DFT results

tetragonal ZrIrPt2 [No. 123] | r2SCAN | bulk modulus K 258 GPa
GdAg2In [Fm-3m] | r2SCAN | bulk modulus K 83 GPa
monoclinic LaInP2S6 [No. 4] | r2SCAN | bulk modulus K 22 GPa
BaAl4 [I4/mmm] | PBEsol | bulk modulus K 55 GPa